DFT results

| Compound | Space group | Case | Functional | ΔEf [eV] |
|---|---|---|---|---|
| Cd1 Hg1 S1 Se1 | P3m1 | Vac(Se)[0] (site 2 of 3), relative to the pure elements, supercell of 36 atoms | r²SCAN+D4 | 1.69 |